{"formula": "Zr2Si2SeS", "sg": "P4mm", "xc": "DFT (r2SCAN)", "average interband ε₂ between 800 and 2500 nm": 18}